| formula | symmetry | functional | remark | energy of formation [eV per atom] |
|---|---|---|---|---|
| MgHg2Zn2Te5 (magnesium mercury zinc telluride) | R3m | r2SCAN+D3(BJ)-ATM | doubtful: it includes the strain energy of another functional's geometry | -0.47 |